Calculated properties

Sc4Ru3Al (R-3m), (0001) surface, ending in half a plane of Al over Sc | r2SCAN meta-GGA | tensile surface stress averaged over directions 2.4 N/m
cubic Laves phase SrPt$_{2}$ (100) surface, terminated by half a plane of Pt over Sr | r2SCAN meta-GGA | tensile surface stress averaged over directions 1.7 N/m
B2 HoCd (110) surface, terminated by HoCd over HoCd | r2SCAN meta-GGA | tensile surface stress averaged over directions 1.0 N/m
B2 RuSi (111) surface, terminated by half a plane of Si over Ru | r2SCAN meta-GGA | tensile surface stress averaged over directions 2.2 N/m
Heusler ScPd$_{2}$Sn (110) surface (Fm$\bar{3}$m, No. 225), terminated by ScPd$_{2}$Sn over ScPd$_{2}$Sn | r2SCAN meta-GGA | tensile surface stress averaged over directions 2.3 N/m
Sr2Pt3AuGa4 (P-4m2), (112) surface, ending in PtGa over Sr2PtAuGa2 | r2SCAN meta-GGA | tensile surface stress averaged over directions 0.6 N/m
RuIn$_{3}$ (100) surface (P4$_{2}$/mnm, No. 136), terminated by half a plane of In over RuIn$_{2}$ | r2SCAN meta-GGA | tensile surface stress averaged over directions 0.9 N/m
ThP2 (Pnma), (101) surface, ending in ThP over P | r2SCAN meta-GGA | tensile surface stress averaged over directions -0.8 N/m
ScGa$_{2}$ (001) surface (Cmmm, No. 65), terminated by half a plane of Ga over Sc$_{2}$Ga | r2SCAN meta-GGA | tensile surface stress averaged over directions 0.6 N/m
Ba$_{3}$InCl$_{3}$F$_{6}$ (11$\bar{2}$0) surface (P6$_{3}$/m, No. 176), terminated by Cl over BaCl and BaF$_{2}$ | r2SCAN meta-GGA | tensile surface stress averaged over directions 0.4 N/m
hexagonal TbH$_{3}$ (10$\bar{1}$1) surface, terminated by 2 H over H and Tb | r2SCAN meta-GGA | tensile surface stress averaged over directions 0.7 N/m
CaPt$_{2}$Al$_{2}$ (001) surface (I4/mmm, No. 139), terminated by half a plane of Ca over Pt | r2SCAN meta-GGA | tensile surface stress averaged over directions 0.3 N/m
Mg3Cu2Zn2P4 (P-3m1), (10-10) surface, ending in half a plane of Mg over CuZnP2 | r2SCAN meta-GGA | tensile surface stress averaged over directions -0.1 N/m
NiAs-type TiSe (0001) surface, terminated by half a plane of Se over Ti | r2SCAN meta-GGA | tensile surface stress averaged over directions 1.1 N/m
Ti$_{4}$O$_{3}$N (110) surface (Pm$\bar{3}$m, No. 221), terminated by half a plane of Ti$_{2}$O$_{2}$ over Ti$_{2}$ON | r2SCAN meta-GGA | tensile surface stress averaged over directions 3.0 N/m
Sr$_{3}$CuIrO$_{6}$ (010) surface (C2/c, No. 15), terminated by Sr$_{2}$O$_{2}$ over Sr | r2SCAN meta-GGA | tensile surface stress averaged over directions 2.0 N/m